According to diffusion Monte Carlo on cohesion (with LDA's fixed nodes), SrMgF4 (C2/c) has a cohesive energy by diffusion Monte Carlo of 5.11 eV per atom.